formula & symmetry & method & net moment per formula unit [μB] \\
\hline
ZnTi2GeS6 & P-1 & r2SCAN+rVV10 & 0.00 \\